Task: estimate the a learned potential, harmonic, on a structure that the potential relaxed and DFT didn't result for Os3Sc2Ge [P63/mmc] (element: Ge).
Answer: upper-to-lower edge frequency ratio of the lowest phonon band gap (machine-learning potential, 1 if no gap) 1.12, vibrational zero-point energy calculated with a machine learning force field 28.7 meV atom⁻¹, MLIP vibrational entropy S_vib at 298 K 214.8 J/(mol K), MLIP-predicted mean germanium phonon frequency 177 1/cm and √⟨u²⟩ per Cartesian direction for Ge at T = 298 K (machine-learned force field) 0.080 angstrom

Q: What does PET-MAD, harmonic, on a structure that the potential relaxed and DFT didn't give for Nb2SrO5 [P2/m]?
A: The upper-to-lower edge frequency ratio of the lowest phonon band gap (machine-learning potential, 1 if no gap) is 1, the vibrational zero-point energy calculated with a machine learning force field is 57.9 meV atom⁻¹ and the MLIP vibrational entropy S_vib at 298 K is 176.0 J/(mol K).

Task: estimate the PET-MAD, harmonic, on a structure that the potential relaxed and DFT didn't result for Ti2Ge2O5 [P-4m2].
Answer: upper-to-lower edge frequency ratio of the lowest phonon band gap (machine-learning potential, 1 if no gap) 1, vibrational zero-point energy calculated with a machine learning force field 64.6 meV atom⁻¹ and MLIP vibrational entropy S_vib at 298 K 177.3 J/(mol K)

Task: estimate the a learned potential, harmonic, on a structure that the potential relaxed and DFT didn't result for Ir2BaB2 [I4/mmm].
Answer: upper-to-lower edge frequency ratio of the lowest phonon band gap (machine-learning potential, 1 if no gap) 1.77, vibrational zero-point energy calculated with a machine learning force field 53.2 meV atom⁻¹ and MLIP vibrational entropy S_vib at 298 K 136.5 J/(mol K)

Q: What does PET-MAD, harmonic, on a structure that the potential relaxed and DFT didn't give for HfSi2N4 [C2/c]?
A: The upper-to-lower edge frequency ratio of the lowest phonon band gap (machine-learning potential, 1 if no gap) is 1, the vibrational zero-point energy calculated with a machine learning force field is 97.1 meV atom⁻¹ and the MLIP vibrational entropy S_vib at 298 K is 91.7 J/(mol K).

Q: What does PET-MAD, harmonic, on a structure that the potential relaxed and DFT didn't give for TaSnO4 [C2/c]?
A: The upper-to-lower edge frequency ratio of the lowest phonon band gap (machine-learning potential, 1 if no gap) is 1.05, the vibrational zero-point energy calculated with a machine learning force field is 63.6 meV atom⁻¹ and the MLIP vibrational entropy S_vib at 298 K is 128.4 J/(mol K).

Task: estimate the a learned potential, harmonic, on a structure that the potential relaxed and DFT didn't result for BaPtPb3 [I4mm] (element: Ba).
Answer: upper-to-lower edge frequency ratio of the lowest phonon band gap (machine-learning potential, 1 if no gap) 1, vibrational zero-point energy calculated with a machine learning force field 15.0 meV atom⁻¹, MLIP vibrational entropy S_vib at 298 K 257.5 J/(mol K), MLIP-predicted mean barium phonon frequency 70 1/cm and √⟨u²⟩ per Cartesian direction for Ba at T = 298 K (machine-learned force field) 0.127 angstrom

Q: What does PET-OMat, harmonic, on a structure that the potential relaxed and DFT didn't give for MnRuO7S [P-1]?
A: The upper-to-lower edge frequency ratio of the lowest phonon band gap (machine-learning potential, 1 if no gap) is 1.03, the vibrational zero-point energy calculated with a machine learning force field is 80.1 meV atom⁻¹ and the MLIP vibrational entropy S_vib at 298 K is 173 J/(mol K).